1. La2Au2SnSi (P3m1): r²SCAN unit cell volume 151.1 Å³, number of formula units Z 1
2. CdI2-type HfSe2: LDA conventional cell volume 69.60 Å³, number of formula units Z 1, volume per atom 23.20 Å³
3. C15 CaNi2 (Fd-3m): GGA-PBEsol unit cell volume 352.9 Å³, number of atoms in the cell 24, volume per atom 14.71 Å³
4. Be2Si2P3Bi (C2): r²SCAN unit-cell volume 301.6 Å³, number of atoms in the cell 16
5. C10H14O4Pt (P-1): PET-OMat-S+D3(BJ) (machine-learned potential) unit cell volume (29 atoms) 269.1 Å³
6. Pt4GaSn (P4/mmm): r²SCAN volume of the unit cell (Z = 1) 107.6 Å³
7. InScN2 (P3m1): MACE-MPA-0 (machine-learned potential) unit cell volume 60.92 Å³, number of formula units Z 1, volume per atom 15.23 Å³
8. Ba3As2P (P-62m): HSE unit cell volume 421.3 Å³, number of atoms in the cell 12, volume per atom 35.11 Å³
9. SnS (Imm2): rev-vdW-DF2 cell volume (Z = 2) 98.39 Å³
10. α-KHF2 (I4/mcm): GGA-PBE conventional cell volume 228.8 Å³, number of atoms in the cell 16
11. HgSe (Pnma): r²SCAN+D3(BJ) unit-cell volume 219.1 Å³, number of atoms in the cell 8, volume per atom 27.39 Å³
12. AgCrTe2 (P-3m1): vdW-DF-cx cell volume (4 atoms) 92.34 Å³
13. ilmenite LiNbO3: MACE-MPA-0+D3(BJ) (machine-learned potential) volume of the unit cell (hexagonal axes) 338.7 Å³, number of formula units Z 6
14. Ba2Sn2Se3Te3 (Cm): GGA-PBEsol unit cell volume 670.8 Å³, number of formula units Z 2
15. Eu3SnTeI6 (R3m): r²SCAN+rVV10 unit-cell volume (hexagonal axes, 33 atoms) 1315 Å³
16. Ta2Pt3 (Immm): GGA-PBEsol cell volume V (Z = 2) 157.7 Å³
17. NaGe2N3 (Cc): r²SCAN conventional cell volume (Z = 4) 290.2 Å³, volume per atom 12.09 Å³
18. MnCo3Ru2 (Amm2): GGA-PBEsol unit cell volume (12 atoms) 134.0 Å³, volume per atom 11.17 Å³
19. PtInSn (F-43m): r²SCAN unit cell volume (Z = 4) 265.7 Å³
20. FeNi2 (I4/mmm): GGA-PBE unit cell volume 66.94 Å³, number of atoms in the cell 6
21. Ti4NbC3N2 (R-3m): r²SCAN volume of the unit cell (hexagonal axes) 303.3 Å³, number of atoms in the cell 30, volume per atom 10.11 Å³
22. La3Pb7 (Cmmm): r²SCAN unit cell volume 623.6 Å³, number of atoms in the cell 20
23. Sn2Ge5S7 (R-3m): r²SCAN conventional cell volume (hexagonal axes) 878.6 Å³, number of formula units Z 3, volume per atom 20.92 Å³
24. CdRh2S4 (Fd-3m): r²SCAN+rVV10 unit cell volume (56 atoms) 1050 Å³
25. Cs2AuPbF6 (Fm-3m): r²SCAN cell volume V 802.6 Å³, number of atoms in the cell 40
26. fcc Ag: r²SCAN unit cell volume 69.09 Å³, number of atoms in the cell 4
27. Nb6W (R-3): GGA-PBEsol volume of the conventional unit cell (hexagonal axes) 360.2 Å³, number of atoms in the cell 21
28. Ca2Sn2Se3S (I4/mmm): B3PW91 unit cell volume 420.8 Å³, number of atoms in the cell 16, volume per atom 26.30 Å³
29. C14H14N4 (P-1): r²SCAN+rVV10 unit-cell volume 287.7 Å³, number of formula units Z 1, volume per atom 8.990 Å³
30. Sc2RuAl (P4/mmm): SCAN cell volume V 71.04 Å³, number of atoms in the cell 4, volume per atom 17.76 Å³
31. Ge-IV: r²SCAN cell volume (16 atoms) 337.8 Å³
32. Co4Pt (Immm): GAM cell volume 122.1 Å³, number of atoms in the cell 10, volume per atom 12.21 Å³